Calculated properties

crystal & space group & case & theory & volume [Å³/atom] \\
\hline
Zr3Cu5 & C2 & no spin & DFT-r2SCAN & 15.9 \\